Calculated properties

We ran HSE06 on AsBiTe₃ [No. 11] and found that its computed smallest direct gap is 1.13 eV, its computed fundamental gap including spin–orbit effects is 0.39 eV and its computed direct gap Eg,dir with spin-orbit coupling included is 0.53 eV.
We ran GW (G₀W₀@r²SCAN) on BaH₈Mg₂Os [No. 131] and found that its computed smallest direct gap is 4.01 eV, its quasiparticle weight at the valence band maximum is 0.77, its Z_CBM is 0.82, its computed fundamental gap including spin–orbit effects is 3.77 eV and its computed direct gap Eg,dir with spin-orbit coupling included is 3.82 eV.